Simulation summary

GGA-PBEsol run on Al3In5As5Sb3 (R3m, no. 160) finished: volume per atom = 28.4 A^3/atom